MACE-MPA-0 (machine-learned potential) run on NiPtSb2 (P-3m1) finished: unit-cell volume = 77.89 Å³, number of formula units Z = 1, volume per atom = 19.47 Å³
r²SCAN+rVV10 run on orthorhombic CsOH·6H2O (Pmm2) finished: unit cell volume (21 atoms) = 174.3 Å³
r²SCAN+U run on orthorhombic CePO4 (cerium phosphate) (Cmcm) finished: volume of the conventional unit cell = 276.2 Å³, number of atoms in the cell = 24
r²SCAN run on tetragonal YAg2 (I4/mmm) finished: conventional cell volume (6 atoms) = 127.4 Å³, volume per atom = 21.23 Å³
r²SCAN run on trigonal Hf2CS2 (P-3m1) finished: volume of the unit cell = 93.10 Å³, number of formula units Z = 1
r²SCAN0 run on AgBr3 (R-3m) finished: conventional cell volume (hexagonal axes) = 379.9 Å³, number of formula units Z = 3, volume per atom = 31.66 Å³
GGA-PBEsol run on cubic NaSn3 (Pm-3m) finished: volume of the conventional unit cell = 102.4 Å³, number of formula units Z = 1
r²SCAN+rVV10 run on In2SiS5 (P1) finished: volume of the conventional unit cell (64 atoms) = 1569 Å³, volume per atom = 24.52 Å³
GGA-PBEsol run on tetragonal Cs2NaAsBrCl5 (I4mm) finished: volume of the unit cell = 582.9 Å³, number of atoms in the cell = 20
Stillinger-Weber (force field) run on Cd2Zn6S7Se (Cm) finished: conventional cell volume (32 atoms) = 686.2 Å³
SCAN run on tetragonal HfRhAu2 (P4/mmm) finished: conventional cell volume = 65.77 Å³, number of atoms in the cell = 4, volume per atom = 16.44 Å³
r²SCAN run on tetragonal Sc2Ag4Cu2B (I4/mmm) finished: volume of the conventional unit cell (Z = 2) = 288.3 Å³
GGA-PBE run on tetragonal V5SnB2 (I4/mcm) finished: unit cell volume (32 atoms) = 403.8 Å³
r²SCAN run on Ruddlesden-Popper strontium orthotitanate finished: cell volume V = 191.3 Å³, number of atoms in the cell = 14, volume per atom = 13.66 Å³
r²SCAN run on RhPt2Al2 (P-3m1) finished: conventional cell volume = 75.16 Å³, number of formula units Z = 1
r²SCAN+rVV10 run on Zn2Sb2S5 (Pm) finished: cell volume V (72 atoms) = 1668 Å³, volume per atom = 23.17 Å³
GGA-PBEsol run on cubic Sr3MgO (Pm-3m) finished: cell volume = 143.7 Å³, number of atoms in the cell = 5
GGA-PBEsol run on tetragonal Cs2SI4 (I4/mmm) finished: cell volume (Z = 2) = 681.5 Å³
r²SCAN+U run on monoclinic Y2Be2MnSi2O10 (P2_1/c) finished: cell volume = 356.7 Å³, number of atoms in the cell = 34
r²SCAN run on wurtz-stannite Li2CdGeO4 finished: unit cell volume = 185.6 Å³, number of formula units Z = 2
PBE0 run on CLYC (CLYC) finished: unit cell volume = 1172 Å³, number of atoms in the cell = 40
GGA-PBE run on GaSb (gallium antimonide) finished: unit-cell volume = 240.0 Å³, number of atoms in the cell = 8
MACE-MPA-0 (machine-learned potential) run on RbCdHg3As3 (Pmm2) (remark: doubtful: it relaxed to a cell whose proportions differ from the given one's by over 8%) finished: cell volume V = 221.9 Å³, number of atoms in the cell = 8
PET-OMAD-S (machine-learned potential) run on NaGa4 (I4/mmm) finished: volume of the unit cell (10 atoms) = 195.6 Å³
HSE06 run on tetragonal TaVSn2 (I4mm) finished: unit cell volume = 164.6 Å³, number of formula units Z = 2, volume per atom = 20.58 Å³
SevenNet-0 (machine-learned potential) run on Nb2AlC MAX phase (P63/mmc) finished: unit cell volume (8 atoms) = 118.4 Å³, volume per atom = 14.80 Å³
r²SCAN+rVV10 run on triclinic Zn2In2GaAs3Te2 (P1) finished: cell volume V = 269.0 Å³, number of formula units Z = 1, volume per atom = 26.90 Å³
GGA-PBEsol run on monoclinic gallium oxide finished: volume of the unit cell = 211.6 Å³, number of formula units Z = 4
PET-MAD-S 1.6 (machine-learned potential) run on monoclinic ZrO2 (P21/c) finished: unit cell volume (12 atoms) = 141.8 Å³, volume per atom = 11.82 Å³
GGA-PBEsol run on orthorhombic LiAlBr4 (lithium tetrabromoaluminate) (Cmmm) finished: conventional cell volume = 301.7 Å³, number of formula units Z = 2
r²SCAN+rVV10 run on trigonal InAlTeO6 (P-31c) finished: cell volume = 197.3 Å³, number of formula units Z = 2
r²SCAN+D3(BJ) run on monoclinic C7H4Cl2O (P2_1) finished: unit cell volume (Z = 2) = 342.5 Å³